Q: What does DFT (r2SCAN) give for Ni2B on GaN(0001)?
A: The interfacial energy is 2.02 J/m^2.

Task: estimate the Meep, on r2SCAN result for MnAuSe4 in P2/m.
Answer: wire-grid PER at 365 nm 22.7 dB and transmission of the wire grid at 365 nm 66 %

Task: estimate the QSGW result for B3 BeS (under biaxial strain of -2% in the (110) plane).
Answer: calculated direct band gap 7.665 eV

Q: What does r2SCAN+U give for a (100)-oriented surface of orthorhombic PbCrO(BO3) in Pnma (outermost layer O (out of 3 O), subsurface B, 2 O (out of 3 O) and O, from the bulk band edges)?
A: The E_vac − E_CBM is 3.7 eV.

Task: estimate the DFT (r2SCAN) result for cubic LiSrLaTeO6 in F-43m.
Answer: density of states effective mass for electrons 7.1 m0, conduction-band effective DOS at 300 K 4.7e+20 cm⁻³, energy separation to the next conduction band 0.03 eV, hole eff. mass 2.0 m0, mh* (DOS) 5.9 m0 and effective DOS Nv (T = 300 K) 3.6e+20 cm⁻³

Q: What does r2SCAN+rVV10 give for triclinic C24H38Cu4I6N4O4 in P-1?
A: The ΔHf is -0.2 eV per atom.

Q: What does r2SCAN+U shifted to the HSE06 gap give for monoclinic Ni5(Se2O5)2(HSeO3)2Cl4 in C2/c?
A: The photon energy hν at the 1 per micron onset of direct absorption is 4.51 eV, the calculated onset energy in excess of the band gap Eg is 0.31 eV, the photon energy hν at the 10 per micron onset of direct absorption is 5.07 eV, the coefficient of direct absorption for 589 nm light is 0.00 per μm and the photovoltaic efficiency limit of a 0.5 μm film from direct optical transitions is 0.0 %.

Q: What does r2SCAN+rVV10 give for Rb2U2TiS6 in C2/m?
A: The m(U) is 2.16 μB and the m(Ti) is 0.94 μB.

Task: estimate the DFT (r2SCAN) result for orthorhombic Hf3TiIn4 in Pmna.
Answer: mean atomic volume 21 Å³/atom

Q: What does DFT (r2SCAN) give for tetragonal FeNiRh2 in I-4m2?
A: The avg. Bader charge (Fe) is 0.67 e, the avg. Bader charge (Ni) is 0.04 e and the avg. Bader charge (Rh) is -0.36 e.

Q: What does hybrid DFT (HSE06) give for cubic MgRh2S4 in Fd-3m?
A: The calculated VBM–CBM gap is 2.2 eV.

Task: estimate the r2SCAN+rVV10 result for orthorhombic CaLaCuTe2Se in Cmcm.
Answer: mean Bader basin volume V_Bader of Ca 15.2 Å³, mean Bader basin volume V_Bader of La 21.9 Å³, mean Bader basin volume V_Bader of Cu 16.2 Å³, mean Bader basin volume V_Bader of Te 40.7 Å³ and mean Bader basin volume V_Bader of Se 32.1 Å³

Task: estimate the vdW-DF-C09 result for rhombohedral Ta5W3 in R32 (+1% [0001] uniaxial strain).
Answer: average DOS within approximately ±0.2 eV of the Fermi level 1.093 states/eV per atom

Q: What does DFT (r2SCAN) give for rhombohedral Ta5Ga2C3 in R-3m?
A: The elastic shear modulus is 142 GPa and the Young's modulus E is 354 GPa.

Task: estimate the DFT (r2SCAN) result for tetragonal Nb4CuSi in P4/mcc.
Answer: D(EF) 0.85 per eV per atom

Task: estimate the hybrid DFT (HSE06) result for Bi3In3S8 in R-3m.
Answer: calculated VBM–CBM gap 0.0 eV

Q: What does DFT-PBEsol give for rhombohedral NaAgCl6 in R-3?
A: The elastic constant C11 is 29.07 GPa, the elastic constant C12 is 18.35 GPa, the elastic constant C13 is 13.66 GPa, the elastic constant C33 is 27.83 GPa and the elastic constant C44 is 2.53 GPa.

Task: estimate the DFT (r2SCAN) result for triclinic RbMnRu2O8 in P-1.
Answer: mean atomic volume 16 Å³/atom

Task: estimate the DFT (r2SCAN) result for ZrMnAs2 in P4/nmm.
Answer: intraband plasma frequency 4.27 eV, rms electron group velocity at EF 5.38 ×10⁵ m/s, ρλ 17.6 ×10⁻¹⁶ Ω m², minimum plasma energy ħω_p 2.16 eV, largest intraband plasma frequency 5.00 eV and ρλ product along the best axis 13.4 ×10⁻¹⁶ Ω m²

Q: What does DFT (r2SCAN) give for monoclinic CaAlPaO5 in C2/c?
A: The principal EFG component Vzz at the Ca site is 7.05 ×10²¹ V/m², the EFG asymmetry parameter η at the Ca site is 0.35, the Ca quadrupolar coupling constant CQ (absolute value) is 6.96 MHz, the frequency of the uppermost Ca NQR line is 1.47 MHz, the principal EFG component Vzz at the Al site is -1.23 ×10²¹ V/m² and the EFG asymmetry parameter η at the Al site is 0.81.

Task: estimate the r2SCAN + SOC result for trigonal NaAlVF6 in P-31c.
Answer: orbital moment μL of V for spins parallel to the c axis -0.028 μB and V orbital moment for magnetization along the a axis -0.025 μB

Task: estimate the r2SCAN with HSE06 band edges result for As_Si in tetragonal CdZnSi2P4 in I-4 (at (0, 0, 0.5) on the 2b Wyckoff position).
Answer: no-phonon line energy for hole trapping by the defect in charge state 0 1.59 eV, relaxation energy E_rel (hole capture, initial charge 0) 0.24 eV, avg. phonon energy (h⁺ capture at q = 0) 36 meV, lower-bound Huang-Rhys factor for capture of a hole by the defect with charge 0 6.7, classical barrier height Eb for nonradiative h⁺ capture at q = 0 1.90 eV and emission peak energy for radiative hole capture in charge state 0 1.35 eV

Task: estimate the DFT (r2SCAN) result for tetragonal Sc3Ag2Al in P4/mmm.
Answer: second-order elastic constant C11 113 GPa, second-order elastic constant C12 70.0 GPa, second-order elastic constant C13 74.3 GPa, second-order elastic constant C33 116 GPa, second-order elastic constant C44 60.1 GPa and second-order elastic constant C66 60.6 GPa

Task: estimate the DFT (r2SCAN) result for cubic V3W5 in Im-3m.
Answer: ρ(300 K) 5 μΩ·cm

Q: What does r2SCAN+rVV10 give for α-PbSnF4?
A: The dE_g/dP is -127 meV/GPa, the calculated hydrostatic deformation potential of the gap (dE_g/dlnV) is 4.39 eV, the calculated direct-gap volume deformation potential aV is 1.80 eV and the inverse volume compressibility is 34.6 GPa.

Q: What does DFT (r2SCAN) give for monoclinic Y5Ga2 in C2/c?
A: The magnetic moment is 0.4 μ_B/atom.

Q: What does r2SCAN+rVV10 give for C7H6Cl2OS in P212121?
A: The hull distance is 262 meV atom⁻¹, the cohesion energy is 4.64 eV per atom and the theoretical density is 1.67 g/cm³.

Q: What does DFT (r2SCAN) give for the (100) surface of ZrRuP in Pnma (ending in Zr over Ru)?
A: The E_surf is 2.4 J/m^2.

Q: What does r2SCAN+rVV10+SOC give for Ni4TeS3 in Pm?
A: The average DOS within approximately ±0.2 eV of the Fermi level is 0.697 states/eV per atom.

Task: estimate the r2SCAN+U result for monoclinic Li5Ni5Sn2O12 in C2.
Answer: mean atomic volume 9 Å³/atom

Task: estimate the PET-OMat-S (machine-learned potential) result for monoclinic ZrAg2In in P2/m.
Answer: lowest zone-center optical phonon frequency (negative if imaginary) 34.58 cm⁻¹

Task: estimate the r2SCAN+rVV10 with HSE06 band edges result for Mg_Hg in cubic MgHg3S4 in P-43m (in the growth environment that most promotes this defect).
Answer: defect formation energy at mid-gap -0.01 eV